First-principles data

Ag2NiGaF7 weberite (011) (terminated by Ag (out of AgNi2Ga), with 3 F beneath, from the bulk band edges) was studied in HSE06, where its surface ionization potential equals 7.55 eV.